DFT results

a-TiO$_{2}$/4H-SiC gate stack by dielectric-dependent PBE0 (remark: a learned potential made the glass) -> calculated band-gap energy of the gate insulator 4.660 eV
amorphous LaPO4 on GaN by dielectric-dependent PBE0 (remark: a learned potential made the glass) -> calculated band-gap energy of the gate insulator 7.50 eV
a-Nd$_{0.9}$Si$_{0.1}$O$_{1.55}$/GaN gate stack by dielectric-dependent PBE0 (remark: a learned potential made the glass; 4f levels left out) -> calculated band-gap energy of the gate insulator 5.291 eV
a-HfO$_{2}$/GaN gate stack by dielectric-dependent PBE0 (remark: a learned potential made the glass) -> calculated band-gap energy of the gate insulator 6.236 eV